First-principles data

When the H interstitial in CuTe2Br in No. 14 is calculated with the study of a defect in HSE06 (on r²SCAN+rVV10's structures), the donor level below the CBM (HSE06) is 0.38 eV and the ionisation energy of the defect's deepest level with respect to the nearer band edge (HSE06) is 0.38 eV.
We ran the study of a defect in HSE06 (on r²SCAN's structures) on P vacancy in Mg3GaP3 in P21/c and found that its donor level below the CBM (HSE06) is 0.94 eV, its EA − E_VBM of the defect (HSE06) is 1.65 eV and its depth of the deepest anion vacancy level from the nearest band edge (HSE06) is 0.94 eV.